Simulation summary

r2SCAN gives Ca1 Co2 La8 (C2/m, no. 12) a L* value of 82, a colour parameter a* of -1, a colour coordinate b* of 3 and a C* (CIELAB color) of 3.